{"compound": "AgGaTeSe", "space_group": "I2_12_12_1", "method": "r²SCAN + SOC", "remark": "The undoped crystal's own electrons and holes change the coefficient by 10 μV/K or more up to 10¹⁸ per cm³ at 900 K, and the second set's often at heavier doping and lower temperature too. Those values hang on the gap, and on giving electrons and holes the same relaxation time. r2SCAN usually makes a gap too narrow. HSE06 gives these bands a gap of 1.18 eV", "intrinsic a-axis conductivity per unit relaxation time (σa/τ) at T = 600 K [×10¹⁸ per Ω m s]": 0.0031, "intrinsic a-axis conductivity per unit relaxation time (σa/τ) at T = 900 K [×10¹⁸ per Ω m s]": 0.061, "intrinsic b-axis conductivity normalised by the relaxation time τ at 600 K [×10¹⁸ per Ω m s]": 0.0026, "intrinsic b-axis conductivity normalised by the relaxation time τ at 900 K [×10¹⁸ per Ω m s]": 0.053, "intrinsic c-axis conductivity per unit relaxation time (σc/τ) at T = 600 K [×10¹⁸ per Ω m s]": 0.0032, "intrinsic c-axis conductivity per unit relaxation time (σc/τ) at T = 900 K [×10¹⁸ per Ω m s]": 0.063}